First-principles data

crystal	space group	case	functional	remark	result
MoP	P6$_{3}$/mmc	-	PET-OMAD-S (machine-learned potential)	-	S(298.15 K) 48.04 J/(mol K)
HfNb$_{2}$	P$\bar{6}$2m	-	PBEsol+DMFT	-	electronic specific heat coefficient C$_{el}$/T 11.709 mJ/(mol K²)
Ni$_{3}$GeAs	Pmmn	-	r2SCAN	-	distance to the convex hull 59 meV/atom; cohesive energy 4.37 eV/atom; density of states at the Fermi level 0.51 per eV per atom; γ$_{bare}$ 6.05 mJ/(mol K²); density 8.53 g/cm^3
Ag$_{4}$Co$_{3}$IrTe$_{8}$	R$\bar{3}$m	under biaxial strain of -3% in the (0001) plane	PBEsol+DMFT	-	electronic specific heat coefficient C$_{el}$/T 22.21 mJ/(mol K²)
A15 Nb$_{3}$In	-	-	PBEsol+DMFT	-	electronic specific heat coefficient C$_{el}$/T 19.644 mJ/(mol K²)
VRhCoPd	Pmmm	-	PBEsol+DMFT	-	electronic specific heat coefficient C$_{el}$/T 16.988 mJ/(mol K²)
Hf5TiIn4	P4/mmm	-	r2SCAN	-	distance to the convex hull 33 meV/atom; cohesive energy 4.82 eV/atom; density of states at the Fermi level 0.77 per eV per atom; γ$_{bare}$ 18.0 mJ/(mol K²); density 11 g/cm^3; energy of formation including the spin-orbit interaction -0.210 eV/atom
Pd$_{8}$Ga$_{2}$P	P4/mmm	-	r2SCAN	-	distance to the convex hull 20 meV/atom; cohesive energy 4.34 eV/atom; density of states at the Fermi level 0.29 per eV per atom; γ$_{bare}$ 7.5 mJ/(mol K²); density 10.48 g/cm^3
TiMn$_{4}$Mo$_{5}$	P4/mmm	-	PBEsol+DMFT	doubtful: the result may owe much to the strain of another method's geometry	electronic specific heat coefficient C$_{el}$/T 120.8 mJ/(mol K²)
rock-salt YAs	Fm$\bar{3}$m	-	r2SCAN	-	S$_{vib}$(50 K) 5.6 J/(mol K); S$_{vib}$(100 K) 22.4 J/(mol K); S$_{vib}$(200 K) 50.2 J/(mol K); S$_{vib}$(298 K) 68.8 J/(mol K); S$_{vib}$(600 K) 102.8 J/(mol K); S$_{vib}$(1000 K) 128.0 J/(mol K)
Ni$_{5}$GaSe$_{2}$	I4/mmm	under biaxial strain of -1% in the (001) plane	PBEsol+DMFT	-	electronic specific heat coefficient C$_{el}$/T 12.840 mJ/(mol K²)
CoPb	P4/nmm	-	PET-OMat, harmonic, on a structure that the potential relaxed and DFT didn't	-	ω$_{upper}$/ω$_{lower}$ of the lowest phonon gap (MLIP, 1 if none) 1; zero-point energy from a machine-learned potential 21.6 meV/atom; S$_{vib}$ (298 K, MLIP) 93.6 J/(mol K)